{"compound": "Ba3GeBr2", "space_group": "Immm", "method": "PBEsol", "volume of the unit cell [Å³]": 445.0, "number of formula units Z": 2}
{"compound": "Cu3OCl", "space_group": "P213", "method": "r2SCAN+rVV10", "unit-cell volume (Z = 4) [Å³]": 298.0}
{"compound": "Pd6RuCr", "space_group": "P4/mmm", "method": "PET-OMat-S (machine-learned potential)", "volume of the conventional unit cell [Å³]": 118.7, "number of formula units Z": 1}
{"compound": "Au4Fe", "space_group": "I4/m", "method": "r2SCAN", "unit cell volume [Å³]": 167.1, "number of formula units Z": 2, "volume per atom [Å³]": 16.71}
{"compound": "AlSc2N3", "space_group": "I-4m2", "method": "LDA", "cell volume (12 atoms) [Å³]": 150.9, "volume per atom [Å³]": 12.58}
{"compound": "Fe2P", "space_group": "Pnma", "method": "PET-OMat-S (machine-learned potential)", "volume of the conventional unit cell (Z = 4) [Å³]": 131.4}
{"compound": "In2Ni6MnGe4", "space_group": "P6/mmm", "method": "PBE", "cell volume V [Å³]": 186.5, "number of formula units Z": 1}
{"compound": "CdMg2O3", "space_group": "P3m1", "method": "PET-OMat-S (machine-learned potential)", "unit cell volume [Å³]": 82.50, "number of atoms in the cell": 6}
{"compound": "AgW2Ta2", "space_group": "I4/mmm", "method": "HSE06", "volume of the unit cell [Å³]": 170.6, "number of atoms in the cell": 10, "volume per atom [Å³]": 17.06}
{"compound": "Fe3Y2SiGe4", "space_group": "C2/c", "method": "PBE", "unit cell volume [Å³]": 642.8, "number of atoms in the cell": 40}
{"compound": "Co2GeTe5", "space_group": "Pbam", "method": "r2SCAN+rVV10", "cell volume (Z = 4) [Å³]": 783.0, "volume per atom [Å³]": 24.47}
{"compound": "AlInO3", "space_group": "R32", "method": "SevenNet-0 (machine-learned potential)", "unit cell volume (hexagonal axes, Z = 6) [Å³]": 327.4}
{"compound": "Mg3Au", "space_group": "P63/mmc", "method": "r2SCAN", "unit cell volume (8 atoms) [Å³]": 159.3}
{"compound": "Zn2CsGeP3", "space_group": "Ama2", "method": "r2SCAN", "cell volume V (Z = 4) [Å³]": 630.6}
{"compound": "K2MoOCl5", "space_group": "I4mm", "method": "PBEsol", "unit cell volume (18 atoms) [Å³]": 451.0}
{"compound": "Zr5In2C3H2", "space_group": "P3m1", "method": "r2SCAN", "unit cell volume [Å³]": 180.4, "number of atoms in the cell": 12}